DFT results

Within revTPSS, tetragonal In3Hg2RhCe (No. 115) (remark: another spin order may be lower) is found to have a net magnetic moment of 0.84 μB/formula unit.

RbZnCl3 (P21) was studied in r²SCAN, where its total spin moment per formula unit equals 0.00 μB.

Within r2SCAN+rVV10, Cs5La12Ga18Ge10 (Pmm2) (remark: the magnetic order is undecided) is found to have a total spin moment of 0.63 μB/formula unit.

Within PBEsol, cubic GaHo4S3 (No. 221) (remark: 4f moments left out) is found to have a net magnetic moment of 0.00 μB per formula unit.